Formula & Space group & Theory & Result \\
\hline
tetragonal CN$_2$Ti$_2$V & I4/mmm & r²SCAN & formation energy -1.49 eV per atom \\
orthorhombic CrLi$_2$O$_3$ & Immm & HSE06 & largest atomic moment 1.72 μB; magnetisation 0.48 T \\
monoclinic CsPdSe$_2$ & C2/m & r2SCAN+rVV10 & formation energy -0.84 eV per atom \\
L12 Tl$_3$Tm & - & PBEsol, Reuss's bound at 300 K & Reuss bulk modulus at 300 K by PBEsol 52 GPa \\